{"formula": "YbRu2Si2", "sg": "I4/mmm", "xc": "r²SCAN", "ρ [g/cc]": 8.66}
{"formula": "rhombohedral SrNi2(PO4)2", "sg": "R-3, rhombohedral", "xc": "r2SCAN+U", "ρ [g/cc]": 4.50, "signed distance to the hull of all other phases (positive above) [meV/atom]": -3}
{"formula": "gamma-CuBr", "sg": "F-43m", "xc": "r²SCAN", "ρ [g/cc]": 5.27, "signed distance to the hull of all other phases (positive above) [meV/atom]": 48, "cohesive energy [eV/atom]": 2.94, "observed": "density = 5.26 g/cm³ (γ, X-ray density), cohesive energy = 557 kJ/mol (heats of formation)"}
{"formula": "tetragonal HfZr2As4", "sg": "I-42d, tetragonal", "xc": "r²SCAN", "ρ [g/cc]": 8.117, "nearest-neighbor distance averaged over all atoms [angstrom]": 2.764, "lattice parameter along the a axis [angstrom]": 8.142, "lattice constant c [angstrom]": 8.154, "average distance from Hf to its 8 nearest neighbors [angstrom]": 2.807, "average distance from Zr to its 8 nearest neighbors [angstrom]": 2.827}
{"formula": "tetragonal Ti2Ge", "sg": "I4/mmm, tetragonal", "xc": "r²SCAN", "ρ [g/cc]": 5.72, "signed distance to the hull of all other phases (positive above) [meV/atom]": 24, "cohesive energy [eV/atom]": 5.06, "DOS at the Fermi level [per eV per atom]": 0.68}
{"formula": "amorphous As22Si16Se62", "xc": "r2SCAN+rVV10", "remark": "a learned potential made the glass", "mass density [g/cc]": 3.83}
{"formula": "monoclinic BaCa(CO3)2", "sg": "P21/m, monoclinic", "xc": "r²SCAN", "ρ [g/cc]": 3.70, "signed distance to the hull of all other phases (positive above) [meV/atom]": -3, "cohesive energy [eV/atom]": 6.08, "observed": "density = 3.65 g/cm³ (barytocalcite)"}
{"formula": "tetragonal Zr2Co5AlB2", "sg": "P4/mbm, tetragonal", "xc": "r²SCAN", "ρ [g/cc]": 7.60, "signed distance to the hull of all other phases (positive above) [meV/atom]": 22, "cohesive energy [eV/atom]": 5.60, "DOS at the Fermi level [per eV per atom]": 0.33}
{"formula": "orthorhombic MgCdP4", "sg": "F222, orthorhombic", "xc": "r2SCAN+rVV10", "ρ [g/cc]": 3.33, "signed distance to the hull of all other phases (positive above) [meV/atom]": 40, "cohesive energy [eV/atom]": 3.20}
{"formula": "monoclinic ZnWO4", "sg": "P2/c, monoclinic", "xc": "r²SCAN", "ρ [g/cc]": 7.90, "signed distance to the hull of all other phases (positive above) [meV/atom]": -55, "cohesive energy [eV/atom]": 5.59, "observed": "density = 7.87 g/cm³"}
{"formula": "rhombohedral CdAlSbTe", "sg": "R3m, rhombohedral", "xc": "r2SCAN+rVV10", "ρ [g/cc]": 5.11, "signed distance to the hull of all other phases (positive above) [meV/atom]": 15, "cohesive energy [eV/atom]": 2.96}
{"formula": "tetragonal In5Bi3", "sg": "I4/mcm, tetragonal", "case": "treated as non-magnetic", "xc": "r2SCAN+rVV10", "ρ [g/cc]": 8.85, "cohesive energy [eV/atom]": 2.58, "DOS at the Fermi level [per eV per atom]": 0.486}
{"formula": "hexagonal GeTe", "sg": "P63mc, hexagonal", "xc": "r2SCAN+rVV10", "ρ [g/cc]": 5.86, "signed distance to the hull of all other phases (positive above) [meV/atom]": -39, "cohesive energy [eV/atom]": 3.35, "DOS at the Fermi level [per eV per atom]": 0.04, "observed": "GeTe (R3m): density = 6.2 g/cm³ (approximate), cohesive energy = 589 kJ/mol (heats of formation)"}
{"formula": "Sc8CoCu2", "sg": "C2/m", "xc": "r²SCAN", "ρ [g/cc]": 4.12, "signed distance to the hull of all other phases (positive above) [meV/atom]": 2, "cohesive energy [eV/atom]": 4.23, "DOS at the Fermi level [per eV per atom]": 0.53}
{"formula": "monoclinic Ag7Sn3", "sg": "P21/m, monoclinic", "xc": "r2SCAN+rVV10", "ρ [g/cc]": 9.71, "signed distance to the hull of all other phases (positive above) [meV/atom]": 32, "cohesive energy [eV/atom]": 3.23, "DOS at the Fermi level [per eV per atom]": 0.22}
{"formula": "tetragonal Ti4CO", "sg": "I-4m2, tetragonal", "xc": "r²SCAN", "ρ [g/cc]": 4.72, "signed distance to the hull of all other phases (positive above) [meV/atom]": 37, "cohesive energy [eV/atom]": 6.22, "DOS at the Fermi level [per eV per atom]": 0.46}
{"formula": "Mn2CoIr", "sg": "P4/mmm", "xc": "r²SCAN", "ρ [g/cc]": 11.50, "signed distance to the hull of all other phases (positive above) [meV/atom]": 26, "cohesive energy [eV/atom]": 4.88, "DOS at the Fermi level [per eV per atom]": 0.43}
{"formula": "Nb3Mo5", "sg": "Im-3m", "xc": "r²SCAN", "ρ [g/cc]": 9.595, "nearest-neighbor distance averaged over all atoms [angstrom]": 2.773, "lattice parameter along the a axis [angstrom]": 6.403, "average distance from Nb to its 8 nearest neighbors [angstrom]": 2.773}
{"formula": "tetragonal VAu5BeSb3", "sg": "P4/m, tetragonal", "xc": "r2SCAN+rVV10", "ρ [g/cc]": 12.58, "signed distance to the hull of all other phases (positive above) [meV/atom]": 92, "cohesive energy [eV/atom]": 3.65, "DOS at the Fermi level [per eV per atom]": 0.36}
{"formula": "trigonal CaMg2Bi2", "sg": "P-3m1, trigonal", "xc": "r²SCAN", "ρ [g/cc]": 5.58, "signed distance to the hull of all other phases (positive above) [meV/atom]": -92, "cohesive energy [eV/atom]": 2.72, "observed": "density = 5.8 g/cm³ (Al2CaSi2 type, direct density measurement)"}
{"formula": "amorphous Hf86La14 oxide", "xc": "r2SCAN+rVV10", "remark": "a learned potential made the glass", "mass density [g/cc]": 8.985, "Young modulus [GPa]": 140.829, "avg. CN of cations": 6.532, "average bond length [angstrom]": 2.167, "energy of formation ΔEf [eV/atom]": -3.755}
{"formula": "amorphous Si43Al30Y27 oxynitride with 15% N", "xc": "a learned potential", "mass density [g/cc]": 3.436, "atomic number density ρ0 [atoms/nm³]": 77.565, "cation coordination number (average)": 4.780}
{"formula": "CsScSeTe", "sg": "R3m", "xc": "r²SCAN", "ρ [g/cc]": 4.866, "nearest-neighbor distance averaged over all atoms [angstrom]": 3.042, "lattice parameter along the a axis [angstrom]": 4.180, "lattice constant c [angstrom]": 26.00, "avg. NN distance at the Sc site (6 neighbors) [angstrom]": 2.869}
{"formula": "orthorhombic NaC6", "sg": "Immm, orthorhombic", "xc": "r²SCAN", "ρ [g/cc]": 2.14, "signed distance to the hull of all other phases (positive above) [meV/atom]": 29, "cohesive energy [eV/atom]": 6.65, "DOS at the Fermi level [per eV per atom]": 0.24}